DFT results

LiBiO3 (R-3) was studied in G₀W₀@r²SCAN (with r²SCAN's spin-orbit coupling added), where its minimum vertical band gap from one-shot GW with spin-orbit coupling equals 3.16 eV and its theoretical difference between the direct and fundamental band gaps (G0W0+SOC) equals 0.20 eV.
Within G₀W₀@r²SCAN, zinc blende BN is found to have a minimum vertical band gap from one-shot GW with spin-orbit coupling of 11.56 eV and a theoretical difference between the direct and fundamental band gaps (G0W0+SOC) of 4.96 eV.
Sr4GeSiB4O14 (P1) was studied in G₀W₀@r²SCAN (with r²SCAN's spin-orbit coupling added), where its minimum vertical band gap from one-shot GW with spin-orbit coupling equals 7.75 eV and its theoretical difference between the direct and fundamental band gaps (G0W0+SOC) equals 0.00 eV.
Within G₀W₀@r²SCAN (with r²SCAN's spin-orbit coupling added), Sr$_{11}$P$_{6}$O$_{2}$ (P$\bar{4}$m2, #115) is found to have a minimum vertical band gap from one-shot GW with spin-orbit coupling of 2.00 eV and a theoretical difference between the direct and fundamental band gaps (G0W0+SOC) of 0.00 eV.
Within G₀W₀@r²SCAN (with r²SCAN's spin-orbit coupling added), ZnSi3C2N2 (P-4m2) is found to have a minimum vertical band gap from one-shot GW with spin-orbit coupling of 3.47 eV and a theoretical difference between the direct and fundamental band gaps (G0W0+SOC) of 0.14 eV.
CdZn2Se3 (Cc) was studied in G₀W₀@r²SCAN (with r²SCAN's spin-orbit coupling added), where its minimum vertical band gap from one-shot GW with spin-orbit coupling equals 2.18 eV and its theoretical difference between the direct and fundamental band gaps (G0W0+SOC) equals 0.00 eV.
Sc$_{4}$C$_{3}$ (scandium carbide) (I$\bar{4}$3d, #220) was studied in G₀W₀@r²SCAN, where its minimum vertical band gap from one-shot GW with spin-orbit coupling equals 0.99 eV and its theoretical difference between the direct and fundamental band gaps (G0W0+SOC) equals 0.00 eV.
K$_{2}$GeF$_{6}$ (P$\bar{3}$m1, #164) was studied in G₀W₀@r²SCAN (with r²SCAN's spin-orbit coupling added), where its minimum vertical band gap from one-shot GW with spin-orbit coupling equals 11.46 eV and its theoretical difference between the direct and fundamental band gaps (G0W0+SOC) equals 0.00 eV.